DFT results

Within HSE06, AgAuTe (space group #216) is found to have a calculated band gap with spin-orbit coupling of 0.00 eV.

HfZrNi2 (space group Amm2) was studied in r2SCAN, where its calculated band gap with spin-orbit coupling equals 0.00 eV.

Tl2AgNpBr8 (space group #10) was studied in r2SCAN+rVV10, where its calculated band gap with spin-orbit coupling equals 0.00 eV.

A randomly mixed alloy of Cu2ZnSiSe3.583S0.417 (space group #31) was studied in HSE06, where its calculated band gap with spin-orbit coupling equals 1.75 eV and its calculated gap bowing equals 0.16 eV.

Within r2SCAN, Y4PtZn3 (space group #123) is found to have a calculated band gap with spin-orbit coupling of 0.00 eV.

Within HSE06, a randomly mixed alloy of Ba3V0.2Nb1.8O8 (space group #166) is found to have a calculated band gap with spin-orbit coupling of 5.68 eV.

Cs20As4PoS15F8 (space group #8) was studied in r2SCAN, where its calculated band gap with spin-orbit coupling equals 1.52 eV.

Ba2Pt3Zn6 (space group #189) was studied in r2SCAN, where its calculated band gap with spin-orbit coupling equals 0.00 eV.

SrPd2PtAs (space group #129) was studied in r2SCAN, where its calculated band gap with spin-orbit coupling equals 0.00 eV.

Within HSE06, Mg3MoN4 (space group #217) is found to have a calculated band gap with spin-orbit coupling of 2.01 eV and an energy above competing phases of 115 meV/atom.

Within r2SCAN, HfVIr (space group #74) is found to have a calculated band gap with spin-orbit coupling of 0.00 eV.

Ta2V3Ni (space group R-3m) was studied in r2SCAN, where its calculated band gap with spin-orbit coupling equals 0.00 eV.

Within HSE06, a randomly mixed alloy of Y2.167Sc3.833WO12 (space group #148) is found to have a calculated band gap with spin-orbit coupling of 4.63 eV, a calculated least direct gap of 4.86 eV and a calculated gap bowing of -0.18 eV.

HfTaAl6 (space group #123) was studied in r2SCAN, where its calculated band gap with spin-orbit coupling equals 0.00 eV.